{"compound": "VMnF6", "space_group": "R-3", "method": "PBEsol", "remark": "not the ground state", "elastic stiffness c13 [GPa]": 10.94, "elastic stiffness c33 [GPa]": 54.57, "elastic stiffness c44 [GPa]": 26.82, "maximum spin magnetic moment on a single atom [μB]": 4.219, "ν (Hill average)": -0.002, "speed of sound (longitudinal, polycrystalline) [km/s]": 3.450}
{"compound": "GaNi14Ti", "space_group": "P4/mmm", "method": "r²SCAN", "electronic DOS at the Fermi energy [per eV per atom]": 1.09}
{"compound": "NiCdLi2F6", "space_group": "R3", "method": "r2SCAN+U", "energy separation between the spin-up and spin-down valence band maxima [eV]": 0.06, "onset of opposite-spin states above the bottom of the conduction band [eV]": 0.07}
{"compound": "AlGa4Cu", "space_group": "I4/mcm", "method": "r²SCAN", "plasma frequency ωp [eV]": 6.87, "root mean square (RMS) electron velocity on the Fermi surface [×10⁵ m/s]": 9.64, "λ × ρ0 [×10⁻¹⁶ Ω m²]": 11.0, "minimum unscreened plasma frequency [eV]": 6.14, "ħω_p (max) [eV]": 8.13, "resistivity scaling figure of merit ρλ for the best axis [×10⁻¹⁶ Ω m²]": 8.47}